Simulation summary

MgAl2S4 (space group R-3m), sheet, 2 layers | r²SCAN+D4 (remark: doubtful: the result may have an error that comes from the set-up or the analysis) | CBM effective mass: 0.33 m₀
GaAl2BN4 (space group I-42m), -0.8% biaxial strain in the (100) plane | DFT (LDA) | CBM effective mass: 0.38 m₀
LiMnAuTe2 (space group P3m1) | r²SCAN+rVV10 | CBM effective mass: 0.55 m₀
diamond (C), under biaxial strain of +2% in the (001) plane | DFT-PBE | CBM effective mass: 0.42 m₀ [measured: unstrained C (diamond, Fd-3m): electron mass = 0.386 m_e (single crystal, conductivity, time-resolved cyclotron resonance)]
Cs2AgSbCl6 double perovskite, 2 GPa | DFT (r2SCAN) | CBM effective mass: 0.36 m₀
InGaAl2N4 (space group Pm) | DFT-PBE | CBM effective mass: 0.20 m₀
CdP2O6 (space group P-31m) | DFT-PBEsol | CBM effective mass: 0.36 m₀
Li8SeO3 (space group Pm-3m) | PBE+D3(BJ) | CBM effective mass: 0.52 m₀